Calculated properties

Crystal	Symmetry	Functional	ΔEf [eV/atom]
ZrHfSn	P4/nmm	DFT (PBEsol)	-0.46